| crystal | space group | method | result |
|---|---|---|---|
| Sc2CSe | R-3m | DFT (r2SCAN) | Se-site Vzz 5.14 ×10²¹ V/m²; (Vxx − Vyy)/Vzz at the Se site 0.00 |
| monoclinic ZnSnSbP | Cc, No. 9 | r2SCAN+rVV10 | Zn-site Vzz -3.08 ×10²¹ V/m²; (Vxx − Vyy)/Vzz at the Zn site 0.65; size of the Zn NMR quadrupolar coupling CQ 9.10 MHz; highest nuclear quadrupole resonance frequency of zinc 2.55 MHz; Sn-site Vzz -1.83 ×10²¹ V/m²; (Vxx − Vyy)/Vzz at the Sn site 0.66 |
| monoclinic RbYP4O12 | P21/c, No. 14 | DFT (r2SCAN) | Rb-site Vzz -3.25 ×10²¹ V/m²; (Vxx − Vyy)/Vzz at the Rb site 0.47; size of the Rb NMR quadrupolar coupling CQ 10.5 MHz; highest nuclear quadrupole resonance frequency of rubidium 5.43 MHz; Y-site Vzz 4.91 ×10²¹ V/m²; (Vxx − Vyy)/Vzz at the Y site 0.97 |
| MgTaNi14 | P4/mmm | DFT (r2SCAN) | Mg-site Vzz 0.09 ×10²¹ V/m²; (Vxx − Vyy)/Vzz at the Mg site 0.00; size of the Mg NMR quadrupolar coupling CQ 0.423 MHz; highest nuclear quadrupole resonance frequency of magnesium 0.127 MHz; Ta-site Vzz -5.12 ×10²¹ V/m²; (Vxx − Vyy)/Vzz at the Ta site 0.00 |